Computed values

crystal & symmetry & functional & n-type DOS effective mass [m₀] & CB effective density of states at room temperature [cm^-3] & energy of the next conduction band above the lowest one [eV] & effective mass of a hole (m*$_h$) [m₀] & effective hole mass for density of states calculations [m₀] & valence-band effective DOS at room temperature [cm^-3] \\
\hline
SrHF & Pnma & r²SCAN & 1.8 & 6e+19 & 0.00 & 3.5 & 6.9 & 4.5e+20 \\